Computed values

Task: estimate the DFT (r2SCAN) result for Ba1 Ca2 Co1 La1 (P4/mmm).
Answer: first-neighbor distance r(La–Co) 2.63 Å, first-neighbor distance r(Ca–Co) 2.98 Å and first-neighbor distance r(Ba–Ca) 3.97 Å

Task: estimate the DFT (r2SCAN) result for Au3 Ca2 Ga4 Sb1 (P-4m2).
Answer: unscreened intraband plasma energy 4.72 eV, unscreened plasma energy (minimum over polarisation directions) 3.49 eV, lowest plasmon energy 12.79 eV, plasmonic quality factor −ε_1/ε_2 at 633 nm 0.33, fraction of incident sunlight absorbed by an opaque specimen 36 % and visible light transmittance of a 10 nm film 26 %

Task: estimate the DFT (r2SCAN) result for W2FeB2 (P4/mbm).
Answer: mass density 14.06 g/cc, decomposition energy ΔE_d (compound minus competing phases) -26 meV/atom, cohesive energy E_c 6.97 eV atom⁻¹ and density of states at the Fermi level 0.35 per eV per atom

Task: estimate the SCAN0 result for zinc-blende gallium(III) antimonide (F-43m) (+2.4% biaxial strain in the (111) plane, other dimensions held) (remark: doubtful).
Answer: calculated smallest direct gap 0.885 eV
Measurements on unstrained GaSb (zinc-blende, F-43m) find a band gap of 0.68 eV (direct).

Q: What does r2SCAN+rVV10 give for Bi1 Ca1 Zr1 (P4/nmm)?
A: The zirconium 4d occupation number per atom is 3.2, the occupied Zr 4d band center relative to the Fermi level is -1.20 eV, the bismuth 6s occupation number per atom is 1.7, the occupied Bi 6s band center relative to the Fermi level is -11.28 eV, the bismuth 6p occupation number per atom is 4.4 and the occupied Bi 6p band center relative to the Fermi level is -2.86 eV.

Q: What does DFT (r2SCAN) give for N6 Ta1 Y5 (C2/m)?
A: The zz component of the Ta electric-field-gradient tensor in its principal axis system is 2.43 ×10²¹ V/m², the asymmetry parameter η of the Ta EFG tensor is 0.33, the Ta NQCC (absolute value) is 186 MHz and the highest zero-field quadrupole resonance frequency of the Ta nuclei is 39.5 MHz.

Task: estimate the DFT (r2SCAN) result for MnTi3Te6 (R-3).
Answer: DOS at E_F 0.49 per eV per atom

Task: estimate the DFT (PBEsol) result for ilmenite lithium metaniobate (+4.5% shear strain between [1-100] and [11-20]).
Answer: frequency of the lowest Γ-point optical mode (negative values denote imaginary frequencies) 164.4 cm-1

Task: estimate the DFT (r2SCAN) result for the Fe3 Si2 Y1 (11-21) surface (P6/mmm).
Answer: specific surface energy 1.93 J/m^2

Task: estimate the DFT (r2SCAN) result for Ba1 Mg2 Te3 (C2/m).
Answer: E_f -1.33 eV atom⁻¹

Q: What does r2SCAN+U give for neutral Va_Ni in triclinic nickel(II) metavanadate (site 2i at 0.01 0.01 0.67, Ni-rich)?
A: The net magnetic moment change Δμ is -2 Bohr magnetons.

Q: What does HSE06+D3(BJ) give for HfV2S6 (P-31m) (remark: doubtful: the run may have ended in a false, metastable or unconverged electronic or spin state)?
A: The elastic stiffness constant C11 is 85.21 GPa, the elastic stiffness constant C12 is 93.39 GPa, the elastic stiffness constant C13 is 10.95 GPa, the elastic stiffness constant C33 is 52.88 GPa and the elastic stiffness constant C44 is -99.62 GPa.

Task: estimate the HSE06 + spin-orbit coupling result for the In0.0625Al0.75Ga0.1875As0.5625P0.4375/Ga0.75In0.25P heterojunction on GaAs(001).
Answer: CBO (second layer − the first layer) 0.176 eV, VBO (first layer − the second layer) -0.190 eV, calculated band gap of the first layer 1.932 eV and calculated band gap of the second layer 1.919 eV

Task: estimate the DFT (r2SCAN) result for CoCu2 (Cmcm).
Answer: ρλ product along the least favorable axis 18.0 ×10⁻¹⁶ Ω m²

Q: What does DFT (r2SCAN) give for Mo4 W1 (C2/m)?
A: The ⟨q_Bader⟩(W) is -0.17 e and the ⟨q_Bader⟩(Mo) is 0.04 e.

Task: estimate the DFT-LDA result for Ag3Cd2BiO6 (C2/m) (-3% biaxial strain in the (010) plane, other dimensions held).
Answer: DOS near E_F (about ±0.4 eV) 0.221 states/eV per atom, strain energy per atom 28.41 meV/atom and half-trace of the in-plane stress tensor (compression negative) -10.69 GPa

Task: estimate the r2SCAN+rVV10 result for As1 Se2 Sn3 (C2/c).
Answer: volume-specific absorption cross-section σ_abs/V of a small sphere in H₂O (400–700 nm) 8.6 μm²/μm³ and volume-specific absorption cross-section σ_abs/V of a small sphere in H₂O (700–1350 nm) 3.9 μm²/μm³

Task: estimate the rev-vdW-DF2 result for P2Cl4 (tetrachlorodiphosphine) (P-1).
Answer: calculated E_g (direct) 2.38 eV

Q: What does DFT (r2SCAN) give for B2 MgPd?
A: The colour parameter L* is 83, the redness (a*) is 0.00, the CIELAB yellow-blue coordinate b* is 10 and the chroma in the CIE L*a*b* colour space is 10.

Task: estimate the DFT (r2SCAN) result for C6 Yb1 (P63/mmc).
Answer: E_f -0.06 eV atom⁻¹

Task: estimate the r2SCAN+U result for F3 S1 V1 (P21/c).
Answer: hole effective mass along b 23 m_0 and hole effective mass m_h* at 2° from [001] 42 m_0

Q: What does DFT (r2SCAN) give for Ca3 O7 Sn2 (Cmc21)?
A: The ν of the strongest IR band is 388 cm-1, the maximum IR mode intensity is 903 km/mol, the sum of IR intensities is 8570 km/mol and the ω_LO,max is 707 cm-1.

Task: estimate the DFT (r2SCAN) result for Cs1 O12 Se2 Ta3 (P-3m1).
Answer: rigidity modulus 33.9 GPa, Young modulus 84.5 GPa, Poisson's coefficient ν 0.25, mass density 5.99 g/cc, modulus of hydrostatic compression 35.6 GPa and universal anisotropy index A^U 4.4

Q: What does r2SCAN+rVV10 give for C12H24S4 (P21)?
A: The electron effective mass for density of states calculations is 10 m_0, the electron effective density of states (Nc) at room temperature is 8.2e+20 per cm³, the E_CB2 − E_CB1 is 0.00 eV, the hole effective mass m_h* is 11 m_0, the m*_DOS,h is 11 m_0 and the VB effective density of states at room temperature is 9.3e+20 per cm³.

Q: What does DFT (r2SCAN) give for Al1 Ir6 Y2 (C2/m)?
A: The E_f is -0.70 eV atom⁻¹.

Task: estimate the DFT (r2SCAN) result for SrCa2SbN (P4/mmm) (at 600 K).
Answer: lattice thermal conductivity κ_L of an individual 100 nm crystallite along the a axis 1.9 W m⁻¹ K⁻¹, grain-interior phonon thermal conductivity parallel to b at 100 nm grain size 1.9 W m⁻¹ K⁻¹ and κ_L ∥ c (within one 100 nm grain) 1.5 W m⁻¹ K⁻¹

Task: estimate the r2SCAN+rVV10 result for the (10-11) face of Na2Sn(OH)6 (disodium tin hexahydroxide) (R-3) (top layer OH, then Na).
Answer: average surface stress (f_xx + f_yy)/2 (positive in tension) -0.1 N/m

Q: What does PBEsol+DMFT at 600 K give for K2NiF4-type Ba2RuO4?
A: The percentage of magnetic-ion-derived states at the poorer edge of the DMFT gap E_g, reported as 0 if E_g is zero or set by a wide band is 0.00 %.

Q: What does hybrid DFT (HSE06) give for Ni2MnFe3(PO4)6 (R3)?
A: The calculated band gap in one spin channel is 3.54 eV.

Q: What does DFT (r2SCAN) give for KInF4 (Pnma)?
A: The energy offset between the first and second valence bands is 0.00 eV.

Task: estimate the r2SCAN+rVV10 result for Cs1 Mn1 S3 Sc1 (Cmcm).
Answer: zz component of the Cs electric-field-gradient tensor in its principal axis system 9.16 ×10²¹ V/m², asymmetry parameter η of the Cs EFG tensor 0.33, Cs NQCC (absolute value) 0.760 MHz, highest zero-field quadrupole resonance frequency of the Cs nuclei 0.161 MHz, zz component of the Mn electric-field-gradient tensor in its principal axis system -3.41 ×10²¹ V/m² and asymmetry parameter η of the Mn EFG tensor 0.35

Q: What does DFT-LDA give for Ag1 Al1 Mo1 Ti1 (Pmmm)?
A: The calculated VBM–CBM gap is 0.00 eV.